Computed values

1. HfNb2Ti3N6 (P312): PBEsol unit cell volume (12 atoms) 124.6 Å³